Computed values

According to DFT (r2SCAN), MgNa6H8 (space group No. 225) has a distance to the convex hull of 5 meV per atom, an E_coh per atom of 2.08 eV atom⁻¹ and a crystallographic density Dx of 1.36 g/cm^3.
According to r2SCAN+rVV10, RaKP (space group No. 62) has a distance to the convex hull of 0.0 meV per atom, an E_coh per atom of 2.84 eV atom⁻¹, a crystallographic density Dx of 4.17 g/cm^3 and a spin-orbit-corrected formation energy per atom of -0.794 eV atom⁻¹.
According to DFT (r2SCAN), AlY3S6 (space group No. 36) has a distance to the convex hull of 0.0 meV per atom, an E_coh per atom of 5.50 eV atom⁻¹ and a crystallographic density Dx of 3.53 g/cm^3.
At the r2SCAN+rVV10 level, NiCs2Te2 (space group No. 71) shows a distance to the convex hull of 59 meV per atom, an E_coh per atom of 3.12 eV atom⁻¹, a crystallographic density Dx of 5.33 g/cm^3 and a spin-orbit-corrected formation energy per atom of -0.819 eV atom⁻¹.
According to r2SCAN+rVV10, LiAgPbBr4 (space group Imma) has a distance to the convex hull of 46 meV per atom, an E_coh per atom of 3.00 eV atom⁻¹, a crystallographic density Dx of 5.22 g/cm^3 and a spin-orbit-corrected formation energy per atom of -0.984 eV atom⁻¹.
According to DFT (r2SCAN), Ce3BO3S3 (space group No. 2) has a distance to the convex hull of 0.0 meV per atom, an E_coh per atom of 6.41 eV atom⁻¹ and a crystallographic density Dx of 5.14 g/cm^3.
At the DFT (r2SCAN) level, Rb2NaScF6 (space group Fm-3m) shows a distance to the convex hull of 0.0 meV per atom, an E_coh per atom of 4.78 eV atom⁻¹ and a crystallographic density Dx of 3.72 g/cm^3.
At the r2SCAN+rVV10 level, BeN6O14 (space group No. 43) shows a distance to the convex hull of 31 meV per atom, an E_coh per atom of 3.92 eV atom⁻¹ and a crystallographic density Dx of 2.20 g/cm^3.
According to r2SCAN+rVV10, C10H24BrN2NaO5 (space group No. 5) has a distance to the convex hull of 121 meV per atom, an E_coh per atom of 4.18 eV atom⁻¹ and a crystallographic density Dx of 1.64 g/cm^3.
According to r2SCAN+U, VTaO4 (space group No. 65) has a distance to the convex hull of 39 meV per atom, a crystallographic density Dx of 7.36 g/cm^3 and a spin-orbit-corrected formation energy per atom of -2.918 eV atom⁻¹.
According to DFT (r2SCAN), CeLi8O6 (space group No. 148) has a distance to the convex hull of 16 meV per atom, an E_coh per atom of 4.56 eV atom⁻¹ and a crystallographic density Dx of 3.35 g/cm^3.
According to r2SCAN+rVV10, PuYRb2Se4 (space group No. 10) has a distance to the convex hull of 1 meV per atom, an E_coh per atom of 4.50 eV atom⁻¹, a crystallographic density Dx of 5.50 g/cm^3 and a spin-orbit-corrected formation energy per atom of -1.920 eV atom⁻¹.